DFT results

With r²SCAN, we obtain for Hf3NbC4 [Pm-3m] a √⟨v_F²⟩ of 7.95 10⁵ m/s, a plasma frequency along the a axis of 5.14 eV, a plasma frequency for light polarized along b of 5.14 eV and a plasma energy along the c direction of 5.14 eV.
Calculations on cubic PtGe₂ [Fm3̄m, #225] with r²SCAN yield a √⟨v_F²⟩ of 8.62 10⁵ m/s, a plasma frequency along the a axis of 6.27 eV, a plasma frequency for light polarized along b of 6.27 eV and a plasma energy along the c direction of 6.27 eV.
Calculations on tetragonal Ag₂AuSb [I4/mmm, #139] with r²SCAN yield a √⟨v_F²⟩ of 10.85 10⁵ m/s, a plasma frequency along the a axis of 7.39 eV, a plasma frequency for light polarized along b of 7.39 eV and a plasma energy along the c direction of 6.70 eV.
With r²SCAN, we obtain for NiAs-type ScTe [P6₃/mmc, #194] a √⟨v_F²⟩ of 3.72 10⁵ m/s, a plasma frequency along the a axis of 2.66 eV, a plasma frequency for light polarized along b of 2.66 eV and a plasma energy along the c direction of 3.80 eV.
With r²SCAN, we obtain for hexagonal Ni₂Si [P6̄2m, #189] a √⟨v_F²⟩ of 4.69 10⁵ m/s, a plasma frequency along the a axis of 3.57 eV, a plasma frequency for light polarized along b of 3.57 eV and a plasma energy along the c direction of 4.80 eV.
With r²SCAN, we obtain for cubic Lu₃HfN₄ [Pm3̄m, #221] a √⟨v_F²⟩ of 9.88 10⁵ m/s, a plasma frequency along the a axis of 4.99 eV, a plasma frequency for light polarized along b of 4.99 eV and a plasma energy along the c direction of 4.99 eV.
Calculations on tetragonal TaReMnB₂ [P4/mbm, #127] with r²SCAN yield a √⟨v_F²⟩ of 2.92 10⁵ m/s, a plasma frequency along the a axis of 2.83 eV, a plasma frequency for light polarized along b of 2.83 eV and a plasma energy along the c direction of 1.72 eV.
With r²SCAN, we obtain for cubic IrBe [Pm3̄m, #221] a √⟨v_F²⟩ of 8.57 10⁵ m/s, a plasma frequency along the a axis of 10.07 eV, a plasma frequency for light polarized along b of 10.07 eV and a plasma energy along the c direction of 10.07 eV.